- Cu2HgGe0.867Sn0.133S4 [I-42m], random solid solution: r2SCAN average nearest-neighbor distance d(Ge–S) 2.26 Å, average nearest-neighbor distance d(Sn–S) 2.42 Å
- CaSnxZr1−xO3 (x = 0.375) [Pnma], random solid solution: r2SCAN average nearest-neighbor distance d(Sn–O) 2.07 Å, average nearest-neighbor distance d(Zr–O) 2.10 Å